Simulation summary

When ThPt6B2 (thorium platinum boride) in C2/m, #12 is calculated with r²SCAN, the total magnetic moment is 0.00 μB per formula unit.
We ran r²SCAN on LuAuO2 in P63/mmc and found that its total spin moment is 0.00 μB per formula unit.
When YMg5Zr4 in Cmmm is calculated with r²SCAN, the magnetic moment is 0.00 μB/formula unit.
We ran r²SCAN on LiScRuTe (lithium scandium ruthenium telluride) in F-43m, #216 and found that its magnetic moment is 0.00 μB/formula unit.
We ran r²SCAN on SrCo2O4 (strontium cobalt oxide) in Pnma, #62 (remark: the magnetic order is undecided) and found that its total spin moment per formula unit is 0.00 μB.
When CuInO3 in Pnma is calculated with HSE, the magnetic moment is 0.00 μB per formula unit.
When ferroselite (iron diselenide) is calculated with r²SCAN, the total magnetic moment is 0.00 μB per formula unit.
We ran r2SCAN+U on TlMnF4 (thallium manganese fluoride) in C2/c, #15 and found that its net magnetisation per formula unit is 4.00 μB.
When Hf3Pt3Si2 (hafnium platinum silicide) in Cmcm, #63 is calculated with GGA-PBE, the net moment is 0.00 μB/formula unit.
When CsSb(CO3)F2 in P1 is calculated with PBE0, the magnetic moment per formula unit is 0.00 μB.
We ran r²SCAN on Mg2FeH5 (magnesium iron hydride) in I4/mmm, #139 and found that its net magnetic moment is 0.00 μB per formula unit.
When intermetallic Pu3Cd in P4mm, #99 is calculated with HSE12s, the magnetic moment per formula unit is 0.00 μB.
When KNaO in P4/nmm is calculated with GGA-PBE, the magnetic moment is 0.00 μB/formula unit.
We ran r²SCAN on CsCl-type LaIn in Pm-3m, #221 and found that its total spin moment is 0.00 μB/formula unit.
We ran r2SCAN+U on Rb5V3O10 (rubidium vanadium oxide) in P4_12_12, #92 and found that its net moment is 0.00 μB/formula unit.
When HgMn3S2Te2 in R3m is calculated with GGA-PBEsol (remark: another spin order may be lower), the total magnetic moment per formula unit is 14.52 μB.